Calculated properties

RbZn4P3 in #123
functional: HSE06 with spin–orbit coupling
intrinsic thermopower at 600 K with a scattering rate proportional to the density of states: -812 μV/K
intrinsic thermopower at 900 K with a scattering rate proportional to the density of states: -560 μV/K

Cu2HgSnTeS3 in #8
functional: r²SCAN with spin–orbit coupling
remark: The undoped crystal's own electrons and holes change the coefficient by 10 μV/K or more up to 10¹⁹ per cm³ at 300 K, up to 10²⁰ at 600 K and up to 10²⁰ at 900 K, and the second set's often at heavier doping and lower temperature too. Those values, of which some even have their sign reversed, hang on the gap, and on giving electrons and holes the same relaxation time. r2SCAN usually makes a gap too narrow. HSE06 gives these bands a gap of 0.51 eV
intrinsic thermopower at 300 K with a scattering rate proportional to the density of states: -72 μV/K
intrinsic thermopower at 600 K with a scattering rate proportional to the density of states: -40 μV/K
intrinsic thermopower at 900 K with a scattering rate proportional to the density of states: -39 μV/K

Cs2UO4 (caesium uranate) in #139
functional: r²SCAN with spin–orbit coupling
intrinsic thermopower at 900 K with a scattering rate proportional to the density of states: 844 μV/K

B2AsP in #122
functional: HSE06 with spin–orbit coupling
intrinsic thermopower at 900 K with a scattering rate proportional to the density of states: 38 μV/K

Rh(SO4)F in #2
functional: r²SCAN with spin–orbit coupling
remark: The undoped crystal's own electrons and holes change the coefficient by 10 μV/K or more up to 10¹⁸ per cm³ at 900 K, and the second set's often at heavier doping and lower temperature too. Those values hang on the gap, and on giving electrons and holes the same relaxation time. r2SCAN usually makes a gap too narrow. HSE06 gives these bands a gap of 3.23 eV
intrinsic thermopower at 900 K with a scattering rate proportional to the density of states: -598 μV/K

BaYCuTeSe2 in #63
functional: HSE06 with spin–orbit coupling
intrinsic thermopower at 900 K with a scattering rate proportional to the density of states: -106 μV/K

Ag2CuPS4 in #82
functional: r²SCAN with spin–orbit coupling
intrinsic thermopower at 900 K with a scattering rate proportional to the density of states: -783 μV/K

Sr2MgSbAs in #36
functional: HSE06 with spin–orbit coupling
intrinsic thermopower at 900 K with a scattering rate proportional to the density of states: -512 μV/K

BaAuP in #194
functional: r²SCAN with spin–orbit coupling
remark: The undoped crystal's own electrons and holes change the coefficient by 10 μV/K or more up to 10²⁰ per cm³ at 300 K, up to 10²⁰ at 600 K and up to 10²⁰ at 900 K, and the second set's often at heavier doping and lower temperature too. Those values, of which some even have their sign reversed, hang on the overlap, and on giving electrons and holes the same relaxation time. r2SCAN can close a real gap
intrinsic thermopower at 600 K with a scattering rate proportional to the density of states: 12 μV/K
intrinsic thermopower at 900 K with a scattering rate proportional to the density of states: 21 μV/K

CsCl-type RuSi in Pm-3m
functional: r²SCAN with spin–orbit coupling
remark: The undoped crystal's own electrons and holes change the coefficient by 10 μV/K or more up to 10²⁰ per cm³ at 300 K, up to 10²¹ at 600 K and up to 10²¹ at 900 K, and the second set's often at heavier doping and lower temperature too. Those values, of which some even have their sign reversed, hang on the overlap, and on giving electrons and holes the same relaxation time. HSE06 gives these bands no gap
intrinsic thermopower at 300 K with a scattering rate proportional to the density of states: -3 μV/K
intrinsic thermopower at 600 K with a scattering rate proportional to the density of states: -12 μV/K
intrinsic thermopower at 900 K with a scattering rate proportional to the density of states: -15 μV/K

MgHgTe2 in #115
functional: HSE06 with spin–orbit coupling
intrinsic thermopower at 600 K with a scattering rate proportional to the density of states: -953 μV/K
intrinsic thermopower at 900 K with a scattering rate proportional to the density of states: -634 μV/K

BaAg2SnS4 in I222
functional: HSE06 with spin–orbit coupling
intrinsic thermopower at 900 K with a scattering rate proportional to the density of states: -365 μV/K

pyrargyrite (silver orthothioantimonite)
functional: HSE06 with spin–orbit coupling
intrinsic thermopower at 900 K with a scattering rate proportional to the density of states: 510 μV/K

CdZn3Te4 in #215
functional: HSE06 with spin–orbit coupling
intrinsic thermopower at 900 K with a scattering rate proportional to the density of states: -957 μV/K

Ru4Al3B2 in P4/mmm
functional: HSE06 with spin–orbit coupling
intrinsic thermopower at 300 K with a scattering rate proportional to the density of states: 9 μV/K
intrinsic thermopower at 600 K with a scattering rate proportional to the density of states: 3 μV/K
intrinsic thermopower at 900 K with a scattering rate proportional to the density of states: -6 μV/K

SnAs4Te7 in #164
functional: HSE06 with spin–orbit coupling
intrinsic thermopower at 300 K with a scattering rate proportional to the density of states: -248 μV/K
intrinsic thermopower at 600 K with a scattering rate proportional to the density of states: -126 μV/K
intrinsic thermopower at 900 K with a scattering rate proportional to the density of states: -77 μV/K

Ge3As2Se6 in #166
functional: HSE06 with spin–orbit coupling
intrinsic thermopower at 300 K with a scattering rate proportional to the density of states: 343 μV/K
intrinsic thermopower at 600 K with a scattering rate proportional to the density of states: 225 μV/K
intrinsic thermopower at 900 K with a scattering rate proportional to the density of states: 126 μV/K

Ag3BiCd2O6 in #12
functional: r²SCAN with spin–orbit coupling
remark: The undoped crystal's own electrons and holes change the coefficient by 10 μV/K or more up to 10²¹ per cm³ at 300 K, up to 10²¹ at 600 K and up to 10²¹ at 900 K, and the second set's often at heavier doping and lower temperature too. Those values, of which some even have their sign reversed, hang on the overlap, and on giving electrons and holes the same relaxation time. r2SCAN can close a real gap. HSE06 gives these bands a gap of 0.76 eV
intrinsic thermopower at 300 K with a scattering rate proportional to the density of states: -65 μV/K
intrinsic thermopower at 600 K with a scattering rate proportional to the density of states: -63 μV/K
intrinsic thermopower at 900 K with a scattering rate proportional to the density of states: -62 μV/K

RhB (rhodium monoboride) in #194
functional: r²SCAN with spin–orbit coupling
remark: The undoped crystal's own electrons and holes change the coefficient by 10 μV/K or more up to 10²¹ per cm³ at 300 K, up to 10²¹ at 600 K and up to 10²¹ at 900 K, and the second set's often at heavier doping and lower temperature too. Those values hang on the overlap, and on giving electrons and holes the same relaxation time. r2SCAN can close a real gap. HSE06 gives these bands no gap
intrinsic thermopower at 300 K with a scattering rate proportional to the density of states: 0 μV/K
intrinsic thermopower at 600 K with a scattering rate proportional to the density of states: 1 μV/K
intrinsic thermopower at 900 K with a scattering rate proportional to the density of states: 1 μV/K

Rb2AgVS4 in #70
functional: r²SCAN with spin–orbit coupling
intrinsic thermopower at 900 K with a scattering rate proportional to the density of states: 832 μV/K

Ca2MgBi2 in #36
functional: HSE06 with spin–orbit coupling
intrinsic thermopower at 300 K with a scattering rate proportional to the density of states: 286 μV/K
intrinsic thermopower at 600 K with a scattering rate proportional to the density of states: 123 μV/K
intrinsic thermopower at 900 K with a scattering rate proportional to the density of states: 58 μV/K

Na3As-type trilithium phosphide
functional: HSE06 with spin–orbit coupling
intrinsic thermopower at 900 K with a scattering rate proportional to the density of states: -706 μV/K

KC3O4N3 in #12
functional: HSE06 with spin–orbit coupling
intrinsic thermopower at 900 K with a scattering rate proportional to the density of states: 420 μV/K

Cu2MgS2 in #164
functional: r²SCAN with spin–orbit coupling
intrinsic thermopower at 900 K with a scattering rate proportional to the density of states: -731 μV/K